DFT results

* Na4Pa3TaN8 (R-3m): r²SCAN protactinium electric field gradient (V_zz) 74.0 ×10²¹ V/m², (V_xx − V_yy)/V_zz at the Pa site 0.09, tantalum electric field gradient (V_zz) 13.8 ×10²¹ V/m², (V_xx − V_yy)/V_zz at the Ta site 0.00, magnitude of the Ta quadrupole coupling constant 1059 MHz, highest pure quadrupole resonance frequency of tantalum 227 MHz
* Fe2Ti3P6O24Te (P1): r²SCAN+U tellurium electric field gradient (V_zz) -8.42 ×10²¹ V/m², (V_xx − V_yy)/V_zz at the Te site 0.21